First-principles data

Q: What does HSE06 give for HoPaS4 [P2/m] (remark: 4f levels left out)?
A: The calculated direct band gap is 2.63 eV, the calculated band gap including spin-orbit coupling is 2.15 eV and the calculated spin-orbit-corrected direct band-gap energy is 2.43 eV.